Simulation summary

With DFT-PBE, we obtain for orthorhombic KCrI₃ in Pnma a conventional cell volume (Z = 4) of 733.4 Å³.
Calculations on cubic HgCd₇Te₈ in F4̄3m with r2SCAN+rVV10 yield a conventional cell volume (64 atoms) of 2218 Å³ and a volume per atom of 34.66 Å³.
With DFT-r2SCAN, we obtain for tetragonal Ir₂CuZn₅ in I4/mmm a conventional cell volume of 212.8 Å³, a number of atoms in the cell of 16 and a volume per atom of 13.30 Å³.
Calculations on sperrylite (platinum diarsenide) with SevenNet-l3i5 (machine-learned potential) yield a conventional cell volume (12 atoms) of 223.1 Å³.
Calculations on Pt5Ag in P4/mmm with EAM (force field) yield a conventional cell volume (6 atoms) of 91.24 Å³.
With r2SCAN+rVV10, we obtain for cubic MoBr₆ in Im3̄m a conventional cell volume (Z = 2) of 566.5 Å³.
With DFT-r2SCAN, we obtain for tetragonal Cd₄ZnO₅ in I4 a conventional cell volume of 248.2 Å³ and a number of atoms in the cell of 20.
Calculations on cubic Ni₂VSb in Fm3̄m with PET-OMat-S (machine-learned potential) yield a conventional cell volume (16 atoms) of 223.3 Å³ and a volume per atom of 13.95 Å³.
Calculations on trigonal Mg₃ZnO₄ in P3m1 with PBEsol+D3(BJ) yield a conventional cell volume of 93.45 Å³ and a number of formula units Z of 1.
With PET-OMat-S (machine-learned potential), we obtain for NbMo2CN2 in P-6m2 a conventional cell volume of 63.29 Å³ and a number of formula units Z of 1.
Calculations on rhombohedral CuAl₄GaO₈ in R3m with r2SCAN+D3(BJ) yield a conventional cell volume (hexagonal axes) of 392.2 Å³, a number of atoms in the cell of 42 and a volume per atom of 9.338 Å³.
Calculations on orthorhombic ZnGa₄P₄S in Imm2 with r2SCAN+rVV10 yield a conventional cell volume (Z = 2) of 399.6 Å³ and a volume per atom of 19.98 Å³.
With r2SCAN+rVV10, we obtain for rhombohedral HfGeSe₃ in R3̄ a conventional cell volume (hexagonal axes, Z = 6) of 744.6 Å³ and a volume per atom of 24.82 Å³.
Calculations on tetragonal RuSn₂ in I4/mcm with r2SCAN+SOC yield a conventional cell volume of 234.8 Å³, a number of atoms in the cell of 12 and a volume per atom of 19.56 Å³.
Calculations on LaMg5Ga2 in Amm2 with r2SCAN+rVV10 yield a conventional cell volume of 365.3 Å³ and a number of atoms in the cell of 16.
With DFT-r2SCAN, we obtain for AuThN in P4/nmm a conventional cell volume (6 atoms) of 121.9 Å³ and a volume per atom of 20.32 Å³.
With r2SCAN+rVV10, we obtain for triclinic As₂OS₂ in P1̄ a conventional cell volume of 401.2 Å³, a number of atoms in the cell of 20 and a volume per atom of 20.06 Å³.
With DFT-r2SCAN, we obtain for rhombohedral Na₄Y₃US₈ in R3̄m a conventional cell volume (hexagonal axes, 48 atoms) of 1108 Å³ and a volume per atom of 23.08 Å³.
With PET-MAD-S 1.6 (machine-learned potential), we obtain for trigonal BaSrIn₂Sb₂ in P3̄m1 a conventional cell volume of 208.6 Å³, a number of atoms in the cell of 6 and a volume per atom of 34.77 Å³.
Calculations on tetragonal Ce₃Ni₂B₂N₃ in I4/mmm with DFT-r2SCAN yield a conventional cell volume (20 atoms) of 259.0 Å³ and a volume per atom of 12.95 Å³.
With EAM (force field), we obtain for Ta5W in Cmmm a conventional cell volume of 210.9 Å³ and a number of formula units Z of 2.
Calculations on monoclinic LaPuO₅ in C2/c with DFT-r2SCAN yield a conventional cell volume (Z = 4) of 471.0 Å³ and a volume per atom of 16.82 Å³.
Calculations on orthorhombic La₂IrCu₃ in Pmmn with DFT-r2SCAN yield a conventional cell volume of 251.3 Å³ and a number of atoms in the cell of 12.
Calculations on trigonal Ge₂TeO₆ in P3̄1m with r2SCAN+rVV10 yield a conventional cell volume of 97.92 Å³ and a number of atoms in the cell of 9.